Cu$_{2}$GaS$_{3}$ in Imm2 by r2SCAN meta-GGA → states at the Fermi level 0.51 per eV per atom
Ta3WRu2 in P4/mmm, neutral Ru vacancy, 24-atom cell by r2SCAN meta-GGA → mean outward shift of the defect site's first shell of neighbours -0.032 Å, largest shift of a host atom 0.057 Å
InSbSe$_{3}$ in P3m1 by DFT-LDA (remark: doubtful: it includes the strain energy of another functional's geometry) → formation energy -0.37 eV/atom
RbFe$_{2}$Cl$_{8}$ in C2/m by r²SCAN+U+rVV10 → plasma frequency 1.63 eV, rms Fermi velocity 5.32 ×10⁵ m/s, resistivity times mean free path 98.7 ×10⁻¹⁶ Ω m², lowest plasma frequency 0.04 eV, highest plasma frequency 2.81 eV, resistivity times mean free path along best axis 32.9 ×10⁻¹⁶ Ω m²
Nb$_{6}$Mn$_{5}$Fe in Immm by r2SCAN meta-GGA → bulk modulus 223 GPa
SiO$_{2}$(100) [P4$_{1}$2$_{1}$2]/ZnSe(110) stack by r²SCAN+rVV10 → shortest distance across 1.84 Å
HfO2 in Pca21, Hf vacancy by r2SCAN meta-GGA (remark: v_Hf can rearrange into a lower defect) → metastable transition level above valence band (-2/-3) 1.12 eV
LaYO3 in Imma, holes by HSE06 with spin–orbit coupling → highest power factor over relaxation time (with a coefficient of at least 100 microvolt per K, 300 K) 5.9 ×10¹⁰ W/(m K² s)
HfCoC in P-62m by r2SCAN meta-GGA → formation energy -0.35 eV/atom
Zr$_{2}$RuZn in P4/mmm by r2SCAN meta-GGA → plasma frequency 3.24 eV, rms Fermi velocity 4.64 ×10⁵ m/s, resistivity times mean free path 22.8 ×10⁻¹⁶ Ω m²
Hf$_{4}$AgSi$_{4}$ in C2/m by r2SCAN meta-GGA → field gradient Vzz (Ag) -4.17 ×10²¹ V/m², field gradient's asymmetry (Ag) 0.24
MoVTe$_{4}$ in P-6m2 by rVV10 → net magnetic moment 0.16 μB/atom